Simulation summary

Li [Im-3m] by optB88-vdW => conventional cell volume (2 atoms) 40.13 Å³, volume per atom 20.07 Å³
monoclinic TaNb7N12 [Pm] by PET-OMAD-S (machine-learned potential) => conventional cell volume 196.3 Å³, number of formula units Z 1
NaScO2 [P63/mmc] by BEEF-vdW => conventional cell volume (8 atoms) 97.36 Å³
rock salt scandium nitride by DFT-PBE => conventional cell volume (Z = 4) 91.78 Å³
rhombohedral Zr2Pt2SnSi [R3m] by DFT-r2SCAN => conventional cell volume (hexagonal axes) 365.8 Å³, number of formula units Z 3
BaCuScS3 [Cmcm] by DFT-r2SCAN => conventional cell volume 513.6 Å³, number of formula units Z 4, volume per atom 21.40 Å³
tetragonal ZnSnO2 [P4mm] by DFT (LDA) => conventional cell volume 63.10 Å³, number of formula units Z 1, volume per atom 15.77 Å³
monoclinic Pb3O(OH)2I2 [C2/m] by DFT-r2SCAN => conventional cell volume (40 atoms) 972.8 Å³
tetragonal Ag2AlGaTe4 [I-4] by DFT-r2SCAN => conventional cell volume 490.5 Å³, number of formula units Z 2
orthorhombic B4P3N [Imm2] by rev-vdW-DF2 => conventional cell volume (Z = 2) 229.8 Å³
delafossite copper aluminum oxide [R-3m] by PET-OMAD-S (machine-learned potential) => conventional cell volume (hexagonal axes) 119.1 Å³, number of atoms in the cell 12
rhombohedral Cu2ZrBr6 [R-3] by r2SCAN+D4 => conventional cell volume (hexagonal axes) 736.6 Å³, number of formula units Z 3